Simulation summary

Compound  Space group  Theory  Result
PtSnS2Se2  C2/m  rev-vdW-DF2  unit-cell volume (Z = 2) 269.1 Å³; volume per atom 22.42 Å³
BeBaTe2  C2/c  DFT-r2SCAN  unit-cell volume 512.3 Å³; number of formula units Z 4
Ag3SF2  Immm  SevenNet-l3i5 (machine-learned potential)  unit-cell volume 197.7 Å³; number of atoms in the cell 12
TaBiTe4  C2/m  rev-vdW-DF2  unit-cell volume (Z = 2) 379.8 Å³
Pd2Ca2TeSeO12  C2  DFT-r2SCAN  unit-cell volume (Z = 2) 450.6 Å³
diamond-cubic Ge  Fd-3m  LAK  unit-cell volume 194.3 Å³; number of atoms in the cell 8
AuCu3-type Pd3Lu  -  r2SCAN+D3  unit-cell volume 65.16 Å³; number of atoms in the cell 4
Bi2PbTeSe3  P2/m  GFN1-xTB (tight binding)  unit-cell volume 376.3 Å³; number of formula units Z 2